Computed values

r2SCAN run on quartz-type BO4P finished: strongest infrared line = 1067 cm-1, strongest infrared line's intensity = 1750 km/mol, total infrared intensity = 6504 km/mol, highest polar longitudinal frequency = 1305 cm-1
r2SCAN run on SrLaGaO4 (I4mm), (100) surface, 3.8 Å film finished: calculated smallest direct gap = 3.479 eV
r2SCAN run on monoclinic Cr2Na3S6Sc (#12) finished: formation energy = -1.50 eV per atom
r2SCAN+U run on (110)-oriented orthorhombic O3V2 surface (#45), terminated by V over 3 O, from the bulk band edges finished: surface electron affinity = 3.47 eV
PET-MAD-S 1.6+D3(BJ) (machine-learned potential) run on monoclinic ordered Cs0.5Rb0.5H2N (#6), +1.5% biaxial strain parallel to (001) finished: volume = 16.2 Å³ per atom
r2SCAN+rVV10 run on (010)-oriented monoclinic Se6Sr5Y surface (#12), terminated by 2 Sr over 2 Se finished: outer atoms move out from slab middle (Sr) = -0.06 Å
PBEsol run on monoclinic Al2CdSe2Te2 (#5) finished: transverse speed of sound in a polycrystal = 1.954 km/s, elastic Debye temperature = 211.9 K
r2SCAN run on orthorhombic Cr5CuRh6 (#71) finished: mean Bader charge (Cr) = 0.84 e, mean Bader charge (Rh) = -0.71 e, mean Bader charge (Cu) = 0.05 e
r2SCAN run on Ba2SnO2Se2 (I4/mmm), at 300 K finished: lattice thermal conductivity (a) = 5.4 W/(m K), lattice thermal conductivity (b) = 5.4 W/(m K), lattice thermal conductivity (c) = 1.5 W/(m K)
r2SCAN with HSE06 band edges run on tetragonal GeLi2S4Sr (#121), Ge_Li center, defect formation energy minimized over growth conditions (remark: further charges may be stable) finished: formation energy with Fermi level at valence band top (charge +3) = -1.62 eV, formation energy with Fermi level at valence band top (charge +2) = -1.13 eV, formation energy with Fermi level at valence band top (charge +1) = -0.74 eV, formation energy with Fermi level at valence band top (charge 0) = 1.79 eV, formation energy with Fermi level at valence band top (charge -1) = 4.92 eV
r2SCAN run on tetragonal GaNi2Zr2 (#127) finished: electrons per atom (filled shells, Zr 4d) = 3.1, band centre from the Fermi level (filled shells, Zr 4d) = -2.42 eV, electrons per atom (filled shells, Ni 3d) = 8.8, band centre from the Fermi level (filled shells, Ni 3d) = -2.32 eV, electrons per atom (filled shells, Ga 4s) = 1.2, band centre from the Fermi level (filled shells, Ga 4s) = -6.79 eV
r2SCAN+DMFT at 600 K with a fixed double counting run on cubic Fe3Pt (#225) finished: magnetic ions' share of the states at the poorer edge of the gap by DMFT, taken as 0 if there is no gap or a wide band sets it = 0.00 %, mean lasting moment of the Fe atoms by DMFT = 2.34 μB
r2SCAN+rVV10 run on Nb4Mn8AlSn3 (Pm-3m) finished: largest atomic moment = 3.44 μB, magnetisation = 1.00 T, size of the spin polarisation at Fermi level = 34 %, lead of parallel spins over the best other order = 155 meV per magnetic atom
r2SCAN run on RbScF4 (Cmcm) finished: field gradient Vzz (Rb) = 5.23 ×10²¹ V/m², field gradient's asymmetry (Rb) = 0.06, quadrupole coupling size (Rb) = 16.9 MHz, highest NQR line (Rb) = 8.45 MHz, field gradient Vzz (Sc) = 2.46 ×10²¹ V/m², field gradient's asymmetry (Sc) = 0.55
r2SCAN+U run on trigonal Cu2FeO4Sc (#164) finished: bulk modulus = 154 GPa
r2SCAN+rVV10 run on monoclinic PtS4Sn (#10) finished: electrons per atom (filled shells, Pt 5d) = 8.2, band centre from the valence band top (filled shells, Pt 5d) = -4.05 eV, electrons per atom (filled shells, Sn 5s) = 1.2, band centre from the valence band top (filled shells, Sn 5s) = -7.83 eV, electrons per atom (filled shells, Sn 5p) = 2.0, electrons per atom (filled shells, S 3p) = 4.5
r2SCAN + SOC run on monoclinic O6PbV2 (#12), holes finished: Seebeck coefficient at 300 K (doping 1e+18 per cm³) = 712 μV/K, Seebeck coefficient at 300 K (doping 1e+19 per cm³) = 514 μV/K, Seebeck coefficient at 300 K (doping 1e+20 per cm³) = 315 μV/K, Seebeck coefficient at 300 K (doping 1e+21 per cm³) = 110 μV/K
r2SCAN run on Hf3Sn2S8 (C2/m) finished: mean electron effective mass = 0.58 electron masses
PBEsol+DMFT run on rhombohedral Cr3GaHfSe8 (#160) finished: largest lasting moment of a d shell in the paramagnet = 3.206 μB, largest instantaneous moment of a d shell = 3.419 μB
PET-OMat-S+D3(BJ) (machine-learned potential) run on monoclinic Ag2CO3, +0.75% biaxial strain parallel to (010) finished: lowest optical phonon at the zone centre (negative if imaginary) = 16.32 cm⁻¹
r2SCAN+D3(BJ) run on monoclinic C7H3F2N (#11) finished: lattice constant b = 7.484 Å, lattice constant c = 10.67 Å, density = 1.575 g/cm³, mean distance to the nearest neighbour = 1.197 Å, β of the conventional cell = 93.01 °
r2SCAN with HSE06 band edges run on Sr2ScGaO5 (Ima2), Mg on Sc's site (remark: further charges may be stable) finished: unpaired electrons (charge 0) = 1, unpaired electrons (charge -1) = 0.00
r2SCAN run on rhombohedral Ba2O16Zr7 (#148), T/K = 600 finished: lattice thermal conductivity = 2.8 W/(m K), isotopically pure lattice thermal conductivity = 2.8 W/(m K), lattice thermal conductivity in 100 nm grains = 2.4 W/(m K), lattice thermal diffusivity = 0.96 mm²/s, isochoric heat capacity = 2.94 MJ/(m³ K), heat capacity weighted anharmonic linewidth percent of frequency = 5.6
r2SCAN+rVV10 run on melt-quenched amorphous Hf0.51Zr0.25Al0.14Ti0.1Ox (remark: a learned potential made the glass) finished: Cahill-Pohl minimum thermal conductivity at 300 K = 1.0 W/(m K), Cahill-Pohl minimum thermal conductivity at high temperature = 1.2 W/(m K), longitudinal speed of sound = 5.48 km/s, transverse speed of sound = 2.82 km/s
r2SCAN run on RbRaF6 (Pm-3) finished: volume = 17.5 Å³ per atom
r2SCAN+rVV10 with HSE06 band edges run on tetragonal ordered Cd0.25Zn0.75Se (#115), Zn_i center (remark: further charges may be stable) finished: zero phonon line (hole capture at charge 0) = 1.67 eV, relaxation energy (hole capture at charge 0) = 0.45 eV, mean phonon energy (hole capture at charge 0) = 21 meV, lower bound on the Huang Rhys factor (hole capture at charge 0) = 21.5, classical barrier to nonradiative capture (hole capture at charge 0) = 0.85 eV, emission peak if radiative (hole capture at charge 0) = 1.23 eV
r2SCAN+rVV10 run on amorphous In42Si30Mg14Zn14 oxide (remark: a learned potential made the glass) finished: density = 4.88 g/cm³
r2SCAN+U run on Ca2NiTe4O10Cl2 (P-1) finished: formation energy = -1.76 eV per atom
HSE06 + SOC run on orthorhombic FO2V (#62), electrons finished: Seebeck coefficient at 300 K (doping 1e+18 per cm³) = -693 μV/K, Seebeck coefficient at 300 K (doping 1e+19 per cm³) = -495 μV/K, Seebeck coefficient at 300 K (doping 1e+20 per cm³) = -300 μV/K, Seebeck coefficient at 300 K (doping 1e+21 per cm³) = -129 μV/K
r2SCAN run on tetragonal Ga7Pt2Sc (#139), Sc_Ga^× center (10-fold site), supercell size: 30 atoms finished: density of states within about 0.4 eV of the Fermi level = 0.267 states/eV per atom
r2SCAN run on orthorhombic In5Rh6Ti (#65) finished: interband ε2 (0.5 eV) = 33, interband ε2 (0.75 eV) = 23, interband ε2 (1 eV) = 28, interband ε2 (1.25 eV) = 28, interband ε2 (1.5 eV) = 23, interband ε2 (2 eV) = 23
r2SCAN run on orthorhombic Si4Yb5 (#62) finished: net magnetic moment = 0.22 μB per atom